Calculated properties

SrGaTlS4 (P4/nbm) by DFT-r2SCAN -> ε(0) 14
BaAg2CuV2O8 (P-1) by r2SCAN and HSE06 -> ε(0) 12
CsIrTe2 (R-3m), [0001] axis strained uniaxially by +0.75% by DFT-r2SCAN -> ε(0) 13
KMoO2(PO4) (Fddd) by DFT-r2SCAN -> ε(0) 9
monoclinic aluminium molybdate by r2SCAN+D4 -> ε(0) 7
Y3AlO6 (Cmc21) by DFT-r2SCAN -> ε(0) 13
Ba2CN2Br2 (C2/m), -0.5% (001) biaxial strain by r2SCAN+D4 -> ε(0) 8
wurtzite-stannite copper cadmium germanium sulfide (Pmn21) by DFT-r2SCAN -> ε(0) 10
UBi2O6 (P-3m1), +1.5% biaxial strain in the (0001) plane by DFT-PBEsol -> ε(0) 43
BaSrCa2S4 (Cmmm) by DFT-r2SCAN -> ε(0) 16
NaYOsH6 (F-43m) by DFT-PBEsol -> ε(0) 12
diindium trioxide (In2O3) (C2/m) by DFT-r2SCAN -> ε(0) 21
SrCaO2 (I41/amd), -3% uniaxial strain along [110] by r2SCAN+D3(BJ)-ATM -> ε(0) 18
lutetium orthoaluminate (LuAlO3) (Imma) by DFT-r2SCAN (remark: doubtful: two programs disagree under PBEsol) -> ε(0) 29 [lab value: LuAlO3 (hexagonal): static permittivity = 10 (film, accumulation capacitance)]
HfZrGe2O8 (I-4m2) by DFT-r2SCAN -> ε(0) 14
RbBaSrO6I (R3), on the lattice of CsBaSrO6I by DFT-r2SCAN -> ε(0) 9
strontium hydride bromide (SrHBr) (P4/nmm) by DFT-r2SCAN -> ε(0) 9
RbInO (C2/m) by DFT-r2SCAN -> ε(0) 10
CaMg2PAs (P3m1) by DFT-PBEsol -> ε(0) 15